DFT results

| compound | symmetry | system | method | lowest zone-center optical phonon frequency (negative if imaginary) [cm⁻¹] |
|---|---|---|---|---|
| tetragonal Al2 Co3 Nb1 | P4/mmm | at a pressure of 10 GPa | DFT (r2SCAN) | 148.4 |